Simulation summary

Q: What does BEEF-vdW give for ZnCu$_2$IrSc$_4$ [R$\bar{3}$m]?
A: The density of states within about 0.2 eV of the Fermi level is 0.710 states/eV per atom.

Task: estimate the GGA-PBEsol result for Cu$_3$Ni$_4$Co [P2/m] (+2% biaxial strain in the (001) plane, other dimensions held).
Answer: density of states within about 0.2 eV of the Fermi level 1.168 states/eV per atom, spin polarisation near the Fermi level -61.67 %, largest spin moment on one atom 1.781 μB, energy relative to the unstrained cell 12.33 meV/atom and mean in-plane stress, positive in tension 8.727 GPa

Task: estimate the LAK result for SnPdSc [P$\bar{6}$2m] (+1% uniaxial strain along [0001]).
Answer: density of states within about 0.2 eV of the Fermi level 0.301 states/eV per atom

Q: What does BEEF-vdW give for the Au$_2$MgBa(11$\bar{2}$0) surface [R$\bar{3}$m] (14.1 Å film)?
A: The density of states within about 0.2 eV of the Fermi level is 0.529 states/eV per atom.

Q: What does HISS give for IrRuBaGe$_2$ [I$\bar{4}$m2]?
A: The density of states within about 0.2 eV of the Fermi level is 0.301 states/eV per atom.

Q: What does optB88-vdW give for NiAs-type MoN [P63/mmc] (+3.6% shear strain between [11-20] and [1-100])?
A: The density of states within about 0.2 eV of the Fermi level is 0.500 states/eV per atom, the mean Fermi velocity is 6.550 10⁵ m/s, the energy relative to the unstrained cell is 7.338 meV/atom and the shear stress is 6.497 GPa.

Task: estimate the HISS result for AlNb$_4$SiC$_2$ [P$\bar{6}$m2].
Answer: density of states within about 0.2 eV of the Fermi level 0.255 states/eV per atom

Q: What does vdW-DF2 give for CoPtO$_2$ delafossite?
A: The density of states within about 0.2 eV of the Fermi level is 0.259 states/eV per atom and the mean Fermi velocity is 4.397 10⁵ m/s.

Q: What does GGA-PBEsol give for CuAg$_2$Mg [Fm$\bar{3}$m]?
A: The density of states within about 0.2 eV of the Fermi level is 0.296 states/eV per atom, the mean Fermi velocity is 12.22 10⁵ m/s, the shear modulus (Hill average) is 21.50 GPa, the Young's modulus (Hill average) is 60.20 GPa, the elastic constant C11 is 102.8 GPa and the elastic constant C12 is 99.54 GPa.

Task: estimate the GGA-PBEsol result for PbHgBe2Te4 [P3m1].
Answer: density of states within about 0.2 eV of the Fermi level 0.267 states/eV per atom

Q: What does vdW-DF-C09 give for MnSi [P213] (on the lattice of WSi)?
A: The density of states within about 0.2 eV of the Fermi level is 0.482 states/eV per atom, the spin polarisation near the Fermi level is -34.45 % and the largest spin moment on one atom is 2.219 μB.
In experiments on unstrained MnSi (B20, P213), the ordered moment is 0.4 μB (for Mn, approximate, helical ordered state).

Task: estimate the r²SCAN result for AlPt$_2$Pd$_4$La$_2$ [C2/m] (+2.4% uniaxial strain along [001]).
Answer: density of states within about 0.2 eV of the Fermi level 0.360 states/eV per atom, energy relative to the unstrained cell 3.417 meV/atom and uniaxial stress, positive in tension 2.425 GPa

Q: What does HSE give for RuAgZn2 [P4/mmm] (on the lattice of RuCuZn2)?
A: The density of states within about 0.2 eV of the Fermi level is 0.256 states/eV per atom.

Task: estimate the r²SCAN result for In5N2Sb3 [Imm2].
Answer: density of states within about 0.2 eV of the Fermi level 0.247 states/eV per atom

Task: estimate the vdW-DF2 result for Al$_2$CuRu [Cmmm].
Answer: density of states within about 0.2 eV of the Fermi level 0.359 states/eV per atom

Task: estimate the DFT-LDA result for MnMoAs [P4/nmm] (remark: not the ground state).
Answer: density of states within about 0.2 eV of the Fermi level 0.895 states/eV per atom, spin polarisation near the Fermi level -1.99 %, largest spin moment on one atom 2.482 μB, magnetocrystalline anisotropy (positive for an easy axis) -0.139 meV/atom, magnetocrystalline anisotropy per volume (positive for an easy axis) -1.491 MJ/m³ and orbital moment of the most magnetic element 0.043 μB

Task: estimate the r²SCAN result for IrLaCa [I4mm] (on the lattice of CaLaNi) (remark: doubtful).
Answer: density of states within about 0.2 eV of the Fermi level 0.620 states/eV per atom and mean Fermi velocity 2.313 10⁵ m/s

Q: What does HISS give for Cu [Fm-3m] (+2% uniaxial strain along [110])?
A: The density of states within about 0.2 eV of the Fermi level is 0.210 states/eV per atom and the mean Fermi velocity is 15.53 10⁵ m/s.

Task: estimate the r²SCAN+rVV10 result for Al$_2$W$_3$ [P4/mbm].
Answer: density of states within about 0.2 eV of the Fermi level 0.615 states/eV per atom

Task: estimate the r²SCAN result for Ag$_4$Cu$_4$Ru [I4/mmm].
Answer: density of states within about 0.2 eV of the Fermi level 0.435 states/eV per atom, spin polarisation near the Fermi level -37.26 % and largest spin moment on one atom 1.500 μB

Task: estimate the HSE result for GaV$_4$SiC$_2$ [P$\bar{6}$m2].
Answer: density of states within about 0.2 eV of the Fermi level 0.323 states/eV per atom, shear modulus (Hill average) 128.8 GPa, Young's modulus (Hill average) 321.8 GPa, elastic constant C11 342.6 GPa, elastic constant C12 110.0 GPa and elastic constant C13 172.0 GPa

Task: estimate the HSE result for ZrHf$_4$N$_4$ [I4/m] (-1% biaxial strain in the (001) plane) (remark: doubtful: the average over energy may be far from the value at the Fermi level itself, and can even change the other way).
Answer: density of states within about 0.2 eV of the Fermi level 0.366 states/eV per atom

Q: What does DFT-LDA give for a (110)-oriented film of Zn$_5$Sc$_4$Sr (about 7 Å thick (on the ordered crystal's own axes), with Na for the outermost Sr)?
A: The density of states within about 0.2 eV of the Fermi level is 1.019 states/eV per atom.

Q: What does GGA-PBEsol give for Ni$_3$VTi$_2$ [R$\bar{3}$m]?
A: The density of states within about 0.2 eV of the Fermi level is 1.338 states/eV per atom.

Q: What does r²SCAN give for VZr$_2$C$_2$N [P$\bar{3}$m1]?
A: The density of states within about 0.2 eV of the Fermi level is 0.221 states/eV per atom, the Drude plasma energy (mean over directions) is 3.412 eV, the Drude plasma energy (in the basal plane) is 3.816 eV, the Drude plasma energy (along c) is 2.407 eV, the resistivity times mean free path, ρλ (mean over directions) is 21.48 10⁻¹⁶ Ω m² and the resistivity times mean free path, ρλ (in the basal plane) is 17.30 10⁻¹⁶ Ω m².

Q: What does r²SCAN+SOC give for Zr2InN [P63/mmc] (+1% uniaxial strain along [0001], other dimensions held)?
A: The density of states within about 0.2 eV of the Fermi level is 0.407 states/eV per atom, the energy relative to the unstrained cell is 1.273 meV/atom and the uniaxial stress, positive in tension is 2.277 GPa.

Q: What does r²SCAN+D3(BJ) give for Ga$_2$ZnMgBa [I$\bar{4}$m2]?
A: The density of states within about 0.2 eV of the Fermi level is 0.412 states/eV per atom.

Q: What does GGA-PBEsol give for Sn$_4$Pd$_3$ [C2/m]?
A: The density of states within about 0.2 eV of the Fermi level is 0.350 states/eV per atom.

Q: What does rMGGAC give for the AgPtLa$_2$Mg$_4$(0 1 0) surface [Amm2] (8.8 Å film)?
A: The density of states within about 0.2 eV of the Fermi level is 0.612 states/eV per atom.

Q: What does PBEsol+SOC give for ReInAl2 [I4/mmm]?
A: The density of states within about 0.2 eV of the Fermi level is 0.452 states/eV per atom.

Q: What does MS2 give for Nb6Cr2Sn [Imm2] (+3% biaxial strain in the (001) plane)?
A: The density of states within about 0.2 eV of the Fermi level is 1.066 states/eV per atom.

Q: What does BLYP give for the Ga$_2$Pd$_2$ScLa(10$\bar{1}$0) surface [P$\bar{3}$m1] (11.5 Å film) (remark: doubtful)?
A: The density of states within about 0.2 eV of the Fermi level is 0.865 states/eV per atom.